Simulation summary

At the r²SCAN + spin-orbit coupling level, Ba5Cd2Sb4O2 in C2/m (remark: The undoped crystal's own electrons and holes change the coefficient by 10 μV/K or more up to 10¹⁸ per cm³ at 300 K, up to 10²⁰ at 600 K and up to 10²⁰ at 900 K, and the second set's often at heavier doping and lower temperature too. Those values, of which some even have their sign reversed, hang on the gap, and on giving electrons and holes the same relaxation time. r2SCAN usually makes a gap too narrow. HSE06 gives these bands a gap of 0.37 eV) shows a σ/τ in the direction of maximum conductivity at zero doping and T = 300 K of 0.33 ×10¹⁸ per Ω m s, a σ/τ in the direction of maximum conductivity at zero doping and T = 600 K of 3.4 ×10¹⁸ per Ω m s, a σ/τ in the direction of maximum conductivity at zero doping and T = 900 K of 9.1 ×10¹⁸ per Ω m s, an intrinsic conductivity per relaxation time σ/τ at room temperature along the second most conductive axis of 0.040 ×10¹⁸ per Ω m s, an intrinsic conductivity per relaxation time σ/τ at 600 K along the second most conductive axis of 0.41 ×10¹⁸ per Ω m s and an intrinsic conductivity per relaxation time σ/τ at 900 K along the second most conductive axis of 1.2 ×10¹⁸ per Ω m s.

According to HSE06 + spin-orbit coupling, PdPt3Se8 in R-3m has a ratio of a-axis electrical conductivity to relaxation time at room temperature without doping of 0.75 ×10¹⁸ per Ω m s, a ratio of a-axis electrical conductivity to relaxation time at 600 K without doping of 3.3 ×10¹⁸ per Ω m s, a ratio of a-axis electrical conductivity to relaxation time at 900 K without doping of 6.9 ×10¹⁸ per Ω m s, a σc/τ (undoped, 300 K) of 1.2 ×10¹⁸ per Ω m s, a σc/τ (undoped, 600 K) of 4.5 ×10¹⁸ per Ω m s and a σc/τ (undoped, 900 K) of 8.3 ×10¹⁸ per Ω m s.

According to HSE06 + spin-orbit coupling, PbSe in P63mc has a ratio of a-axis electrical conductivity to relaxation time at room temperature without doping of 0.25 ×10¹⁸ per Ω m s, a ratio of a-axis electrical conductivity to relaxation time at 600 K without doping of 1.5 ×10¹⁸ per Ω m s, a ratio of a-axis electrical conductivity to relaxation time at 900 K without doping of 3.7 ×10¹⁸ per Ω m s, a σc/τ (undoped, 300 K) of 0.33 ×10¹⁸ per Ω m s, a σc/τ (undoped, 600 K) of 2.1 ×10¹⁸ per Ω m s and a σc/τ (undoped, 900 K) of 5.6 ×10¹⁸ per Ω m s.

At the HSE06 + spin-orbit coupling level, CuH in P63mc shows an undoped electrical conductivity over relaxation time at 900 K of 0.0017 ×10¹⁸ per Ω m s.

According to r²SCAN + spin-orbit coupling, KSnSb in P63mc (remark: The undoped crystal's own electrons and holes change the coefficient by 10 μV/K or more up to 10¹⁸ per cm³ at 600 K and up to 10¹⁹ at 900 K, and the second set's often at heavier doping and lower temperature too. Those values, of which some even have their sign reversed, hang on the gap, and on giving electrons and holes the same relaxation time. r2SCAN usually makes a gap too narrow. HSE06 gives these bands a gap of 0.64 eV) has a ratio of a-axis electrical conductivity to relaxation time at room temperature without doping of 0.00013 ×10¹⁸ per Ω m s, a ratio of a-axis electrical conductivity to relaxation time at 600 K without doping of 0.047 ×10¹⁸ per Ω m s, a ratio of a-axis electrical conductivity to relaxation time at 900 K without doping of 0.44 ×10¹⁸ per Ω m s, a σc/τ (undoped, 300 K) of 0.00022 ×10¹⁸ per Ω m s, a σc/τ (undoped, 600 K) of 0.070 ×10¹⁸ per Ω m s and a σc/τ (undoped, 900 K) of 0.60 ×10¹⁸ per Ω m s.

According to r²SCAN + spin-orbit coupling, C7H4N3OTl in P-1 (remark: The holes are so heavy that they may hop rather than move in bands, which the calculation assumes) has a σ/τ in the direction of maximum conductivity at zero doping and T = 900 K of 4.1e-05 ×10¹⁸ per Ω m s, an intrinsic conductivity per relaxation time σ/τ at 900 K along the second most conductive axis of 3.1e-05 ×10¹⁸ per Ω m s and a σ3/τ (undoped, 900 K) of 1.4e-05 ×10¹⁸ per Ω m s.

At the HSE06 + spin-orbit coupling level, Bi2Se3 in P21/m shows a σ/τ in the direction of maximum conductivity at zero doping and T = 600 K of 0.029 ×10¹⁸ per Ω m s, a σ/τ in the direction of maximum conductivity at zero doping and T = 900 K of 0.41 ×10¹⁸ per Ω m s, an intrinsic conductivity per relaxation time σ/τ at 600 K along the second most conductive axis of 0.016 ×10¹⁸ per Ω m s, an intrinsic conductivity per relaxation time σ/τ at 900 K along the second most conductive axis of 0.18 ×10¹⁸ per Ω m s, a σ3/τ (undoped, 600 K) of 0.0089 ×10¹⁸ per Ω m s and a σ3/τ (undoped, 900 K) of 0.11 ×10¹⁸ per Ω m s.

At the HSE06 + spin-orbit coupling level, MgTiN2 in Pnma shows an undoped electrical conductivity over relaxation time at 900 K of 0.00021 ×10¹⁸ per Ω m s.

According to HSE06 + spin-orbit coupling, RbSb2 in C2/m has an undoped electrical conductivity over relaxation time at 600 K of 0.0015 ×10¹⁸ per Ω m s and an undoped electrical conductivity over relaxation time at 900 K of 0.044 ×10¹⁸ per Ω m s.

According to r²SCAN + spin-orbit coupling, K2NaGaAs2 in Ibam has an undoped electrical conductivity over relaxation time at 900 K of 0.0013 ×10¹⁸ per Ω m s.

According to HSE06 + spin-orbit coupling, Bi2SeS2 in Immm has an undoped electrical conductivity over relaxation time at room temperature of 0.00077 ×10¹⁸ per Ω m s, an undoped electrical conductivity over relaxation time at 600 K of 0.12 ×10¹⁸ per Ω m s and an undoped electrical conductivity over relaxation time at 900 K of 0.87 ×10¹⁸ per Ω m s.

At the HSE06 + spin-orbit coupling level, BaCa2Te3 in P-3m1 shows an undoped electrical conductivity over relaxation time at 900 K of 7.4e-05 ×10¹⁸ per Ω m s.